DFT results

r2SCAN predicts that ordered Hf0.5Ti0.5C (I4_1/amd, #141) has a V/N of 11 Å3/atom.

r2SCAN predicts that F6 Ir1 Rb2 (P-3m1, #164) has a theoretical density of 5.42 g/cm3 and a cohesive energy of the solid of 3.98 eV per atom.

Experiment gives Cl1 Na1 (Fm-3m) a static permittivity of 6.1 (single crystal, 293 to 298 K, at 1 kHz). PBE gives Cl1 Na1 a static k value of 6.

PBEsol gives ZnCNi3 (Pm-3m) (remark: without LO-TO splitting) a top zone-centre optical mode of 644 1/cm.

HSE06 with spin-orbit coupling predicts that As1 In3 P3 Tl1 (Pmm2, #25) has a fraction of the CBM spin texture along a single axis (HSE06) of 51 %, a HSE06 spin splitting at the conduction band minimum of 0.000 meV, an Eg (HSE06+SOC) of 0.56 eV, a fraction of the valence-band-edge spin texture along a single axis (HSE06) of 76 %, a HSE06 spin-splitting energy ΔE at the VBM of 0.000 meV and a spin-orbit split-off energy ΔSO (HSE06) of 0.256 eV.

r2SCAN gives NaFe2O4 (P2/m) a magnetic moment of 0.0 μB/atom.

r2SCAN predicts that C2 Hf1 Mo1 W1 (R3m, #160) has a V/N of 13 Å3/atom.

PET-OMAD-S+D3(BJ) (machine-learned potential) predicts that a neutral sulfur-on-selenium antisite (site 2 of 3) in ordered SnS0.5Se1.5 (P-1, #2) (relative to the pure elements, supercell of 24 atoms) has a defect formation enthalpy ΔHf of -0.3 eV.

PBEsol predicts that Co1 Si4 V3 (R3, #146) has a theoretical density of 5.44 g/cm3 and a Fermi-level density of states of 0.63 per eV per atom.

Experimentally, unstrained As1 Ga1 (F-43m) has a band gap of 1.42 eV (300 K, bulk). PBE0 predicts that As1 Ga1 (+1.5% [001] uniaxial strain) has a computed minimum direct band gap of 1.839 eV.

HSE06 predicts that As1 C1 Na1 Ti2 (P4mm, #99) has a computed band gap of 0.0 eV.

MS2 gives GaBAs2 (P-4m2) (+2% biaxial strain in the (001) plane, other dimensions held) a computed band gap of 0.9 eV.

r²SCAN+rVV10 predicts that Bi2NbO4(AsO4) (I-4) has a theoretical density of 7.64 g/cm3, an E_compound − E_competing phases of 4 meV/atom and a cohesive energy of the solid of 5.07 eV per atom.

HSE06 predicts that Nb1 O6 Tc1 (P1, #1) has a computed band gap of 2.3 eV.

r²SCAN+rVV10 gives YbPtGe (Pnma) a formation energy per atom of -1.1 eV per atom.

r²SCAN+D4 gives an isolated sheet of gamma-GaSe (3-layer) a cleaving energy of 0.2 J/m².